Computed values

| compound | symmetry | method | formation enthalpy [eV/atom] |
|---|---|---|---|
| monoclinic SiTeS | P2₁/c | DFT (r2SCAN) | -0.41 |